Simulation summary

With DFT-r2SCAN, we obtain for Ti6Ir5Ga [C2/m, No. 12] a fractional change in magnetic moment per fractional change in volume of 1.05 and a bulk modulus of 215 GPa. With DFT-r2SCAN, we obtain for Li7CrN4 [P4_2/nmc, No. 137] an electric field gradient Vzz at Cr of -6.91 ×10²¹ V/m², a chromium electric field gradient (EFG) asymmetry parameter of 0.00, a modulus of the chromium nuclear quadrupole coupling e²Qq/h of 25.1 MHz, a highest NQR transition frequency for Cr of 12.5 MHz, an electric field gradient Vzz at N of -0.98 ×10²¹ V/m² and a nitrogen electric field gradient (EFG) asymmetry parameter of 0.09. Calculations on Sr4Pd5P5 [Cmcm] with DFT-PBEsol yield a superconducting pairing gap of 0.018 meV, a superconducting London penetration depth of 72 nm, a ξ of 4100 nm, a Sommerfeld constant γ including the electron-phonon factor (1 + λ) of 15 mJ/(K² mol of formula units), a DOS at EF summed over both spin channels of 0.33 per eV per atom and a plasma energy ħω_p of 3.2 eV. With r2SCAN+rVV10 with HSE06 band edges, we obtain for Pnma Co2Si(001) on Pna21 ZnCl2(110) (remark: this method failed a lab check: a barrier's change between two metals on one substrate) an n-type SBH of 2.35 eV and a p-type SBH of 3.22 eV. With DFT-r2SCAN, we obtain for YCoZn4 [F-43m, No. 216] an absorption edge at α = 10 μm⁻¹ of 0.965 eV, an optical reflectance for 589 nm light of 61.91 %, a refractive index n (λ = 589 nm) of 5.101, an imaginary refractive index (589 nm) of 4.042, a refractive index n (λ = 193 nm) of 1.073 and an imaginary refractive index (193 nm) of 1.708. Calculations on La2Ni3 in contact with 4H-SiC(000-1) with r2SCAN with HSE06 band edges (remark: this method failed its lab check) yield an n-type SBH of 1.20 eV and a p-type SBH of 1.93 eV. Calculations on Ca2Pd3AuSb4 [P-4m2, No. 115] with DFT-r2SCAN yield a λ at the reflectance dip of 540 nm and a reflectance at the dip of 35 %. With DFT-HSE06, we obtain for N on O's site next to S on O's site in monoclinic HfO2 [P21/c] (remark: N_O–S_O(+7) has rearranged away from the named sites; N_O–S_O(+7) may not be converged; a level of N_O–S_O may be missing; shallow levels aren't counted) a maximum stable charge of 7 e. Calculations on TaAt4 [C2/m, No. 12] with r2SCAN+rVV10 yield an E_f of -0.2 eV/atom. With DFT-PBEsol, we obtain for Au4Si [I-42m, No. 121] (-4.5% [110] uniaxial strain, lateral dimensions fixed) a softest optical mode frequency at q = 0 (negative if unstable) of 36.75 cm⁻¹. With DFT-HSE06, we obtain for a native selenium interstitial in defect chalcopyrite HgAl2Se4 [I-4, No. 82] a (2+/+) defect level above the top of the valence band of 1.08 eV, a (2+/+) defect level below the bottom of the conduction band of 1.33 eV, a (+/0) defect level above the top of the valence band of 1.11 eV and a donor ionization energy (+/0) of 1.30 eV. With r2SCAN with HSE06 band edges, we obtain for lithium at the zinc position in wurtzite-kesterite Ag2ZnSiS4 (under the most favorable growth conditions for the defect) an E_form (EF at midgap) of -0.35 eV. Calculations on Ca2Mg2AsS2Cl [Imm2, No. 44] with DFT-PBEsol (remark: without LO-TO splitting) yield a highest-frequency Γ mode without LO–TO splitting of 307 cm⁻¹. With HSE06+SOC, we obtain for Sb2TeSe2 [R3m] an undoped Seebeck coefficient at room temperature in the density-of-states scattering model of -80 uV/K, an undoped Seebeck coefficient at 600 K in the density-of-states scattering model of -132 uV/K and an undoped Seebeck coefficient at 900 K in the density-of-states scattering model of -133 uV/K. Calculations on Y3Ni2B2N3 [I4/mmm, No. 139] with DFT-r2SCAN yield a reflectance at 450 nm of 28 %, a reflectance at 550 nm of 30 %, a reflectance at 633 nm of 30 % and a reflectance at 650 nm of 31 %. With DFT-r2SCAN, we obtain for MgCu2-type BaPt2 an average Bader charge of Ba of 1.25 e and an average Bader charge of Pt of -0.62 e.